Calculated properties

Calculations on a (100) slab of Pd<sub>5</sub>Sn (C2/m, No. 12) (film 16.5 angstroms in thickness) with DFT-HSE06 yield a calculated VBM–CBM gap of 0.00 eV. Calculations on Mg<sub>2</sub>Co<sub>2</sub>Ga (P4/mbm, No. 127) with r²SCAN+SOC yield a magnetocrystalline anisotropy energy per unit volume of 0.15 MJ/m³ and a magnetic anisotropy ΔE of 0.035 meV per magnetic atom. With DFT-r2SCAN, we obtain for VFePt<sub>2</sub> (P4/mmm, No. 123) a spontaneous magnetization of 0.20 T and a spin polarization of the density of states at the Fermi level of -57 %. With r²SCAN+rVV10 with HSE06 band edges, we obtain for a native S interstitial in Cd<sub>5</sub>SeS<sub>4</sub> (R3m, No. 160) (in the growth environment that most promotes this defect) a defect formation energy of the +2 charge state for E<sub>F</sub> at the valence band edge of 1.35 eV, a defect formation energy of the +1 charge state for E<sub>F</sub> at the valence band edge of 1.28 eV and a defect formation energy of the 0 charge state for E<sub>F</sub> at the valence band edge of 1.58 eV. With DFT-r2SCAN, we obtain for ruthenium-99 Mössbauer spectra of Sc<sub>4</sub>NiRu<sub>3</sub> (P4/mmm, No. 123) a mean IS (vs. metallic Ru) of -0.08 mm/s. Calculations on a Nb-on-Cu antisite in sulvanite Cu<sub>3</sub>NbTe<sub>4</sub> (P-43m, No. 215) (in the growth environment that most promotes this defect) with r²SCAN+rVV10 with HSE06 band edges yield a defect formation energy of the +2 charge state for E<sub>F</sub> at the valence band edge of 1.18 eV, a defect formation energy of the +1 charge state for E<sub>F</sub> at the valence band edge of 1.27 eV, a defect formation energy of the 0 charge state for E<sub>F</sub> at the valence band edge of 1.89 eV, a defect formation energy of the -1 charge state for E<sub>F</sub> at the valence band edge of 3.12 eV and a defect formation energy of the -2 charge state for E<sub>F</sub> at the valence band edge of 4.92 eV. Calculations on the (100) surface of PdIn (C2/m) (17.7 Å film) with DFT-HSE06 (remark: doubtful: it includes the strain energy of another functional's geometry) yield a specific surface energy of 1.37 J/m^2. Calculations on Pd<sub>9</sub>PtAl<sub>2</sub> (P4/mmm, No. 123) with DFT-r2SCAN yield a CIELAB lightness L* of 84, an a* value of 1, a b* (CIELAB color) of 4 and a colour coordinate C* (CIELAB) of 4. Calculations on LaY<sub>2</sub>PdPt<sub>2</sub>Sn<sub>3</sub> (Amm2, No. 38) with DFT-r2SCAN yield an elastic constant C<sub>11</sub> of 153 GPa, an elastic constant C<sub>12</sub> of 80.3 GPa, an elastic constant C<sub>13</sub> of 81.9 GPa, an elastic constant C<sub>22</sub> of 171 GPa, an elastic constant C<sub>23</sub> of 67.0 GPa and an elastic constant C<sub>33</sub> of 173 GPa. Calculations on CaMg<sub>2</sub>Sn<sub>2</sub> (I4/mmm, No. 139) with DFT-r2SCAN yield an EFG tensor eigenvalue V<sub>zz</sub> for Ca of 0.33 ×10²¹ V/m², a quadrupole asymmetry parameter for calcium of 0.00, a Ca quadrupolar coupling constant C<sub>Q</sub> (absolute value) of 0.327 MHz, a frequency of the uppermost Ca NQR line of 0.070 MHz, an EFG tensor eigenvalue V<sub>zz</sub> for Mg of -0.21 ×10²¹ V/m² and a quadrupole asymmetry parameter for magnesium of 0.00. Calculations on ZrNbMn<sub>2</sub> (P4/mmm, No. 123) with DFT-r2SCAN yield a Nb quadrupolar coupling constant C<sub>Q</sub> (absolute value) of 38.7 MHz, a frequency of the uppermost Nb NQR line of 6.46 MHz, an EFG tensor eigenvalue V<sub>zz</sub> for Mn of -1.47 ×10²¹ V/m², a quadrupole asymmetry parameter for manganese of 0.00, a Mn quadrupolar coupling constant C<sub>Q</sub> (absolute value) of 11.7 MHz and a frequency of the uppermost Mn NQR line of 3.51 MHz. Calculations on FeNi<sub>2</sub>Ag (R-3m, No. 166) with DFT-r2SCAN yield a D(E) averaged from about 0.2 eV below to about 0.2 eV above E<sub>F</sub> of 0.845 states/eV per atom, a mean Fermi speed of 3.989 10⁵ m/s, a spin polarization near E<sub>F</sub> of -66.82 % and a highest spin moment of any atom of 3.095 μ_B. Calculations on Ca<sub>2</sub>Ru<sub>12</sub>P<sub>7</sub> (P-6, No. 174) with DFT-r2SCAN yield an ε<sub>2</sub>^inter(3 eV) of 15 and an ε<sub>2</sub>^inter(5 eV) of 8.5. With r²SCAN+rVV10, we obtain for the AuIn<sub>2</sub>(111)/single-layer WSSe (S side down) junction an unrelaxed work of separation W<sub>sep</sub> of 0.446 J/m^2, an interlayer spacing at the contact of 2.785 Å, a contact work function of 4.205 eV and a ΔE<sub>vac</sub> on adding the sheet of -0.430 eV. With DFT-r2SCAN, we obtain for matlockite-type EuBrF a closest Eu–F contact distance of 2.51 Å and a closest Eu–Br contact distance of 3.19 Å. With PBEsol+SOC, we obtain for SrPt<sub>3</sub>B (P4mm, No. 99) a D(E) averaged from about 0.4 eV below to about 0.4 eV above E<sub>F</sub> of 0.379 states/eV per atom.